Computed values

Calculations on monoclinic Ta5ScC6 in C2/m with DFT (r2SCAN) yield a reflectance (450 nm) of 27 %, a reflectance (550 nm) of 35 %, a reflectance (633 nm) of 53 % and a reflectance (650 nm) of 56 %.
With DFT (r2SCAN), we obtain for trigonal WVAgO6 in P-31c a mean Bader basin volume (Ag) of 16.8 Å³, a mean Bader basin volume (V) of 6.2 Å³, a mean Bader basin volume (W) of 8.7 Å³ and a mean Bader basin volume (O) of 12.9 Å³.
Calculations on triclinic Ir4Ni5W in P-1 with DFT (r2SCAN) yield a field gradient Vzz (W) of 15.5 ×10²¹ V/m² and a field gradient's asymmetry (W) of 0.60.
Calculations on tetragonal PtTl2BrCl5 in I4mm with r2SCAN+rVV10 yield a field gradient Vzz (Tl) of -2.66 ×10²¹ V/m², a field gradient's asymmetry (Tl) of 0.11, a field gradient Vzz (Br) of 55.0 ×10²¹ V/m², a field gradient's asymmetry (Br) of 0.00, a quadrupole coupling size (Br) of 410 MHz and a highest NQR line (Br) of 205 MHz.
With DFT (r2SCAN), we obtain for BaSrAg in C2/m a cohesive energy of 2.41 eV/atom and a density of 4.26 g/cm³.
With r2SCAN+rVV10 shifted to the HSE06 gap, we obtain for rhombohedral ThSrAs2 in R-3m a computed onset above band gap of 0.43 eV, an onset of direct absorption at 10 per μm of 1.39 eV, a direct absorption at 589 nm of 23 per μm and an efficiency of an ideal solar cell 0.5 μm thick by direct absorption of 17.0 %.
With DFT (PBEsol), we obtain for tetragonal Pt2V2TiTa3 in I4mm a lowest optical phonon at the zone centre (negative if imaginary) of 41.52 cm⁻¹.
With DFT (r2SCAN), we obtain for cubic Hg3Ba3Sb4 in I-43d a formation energy of -0.77 eV/atom.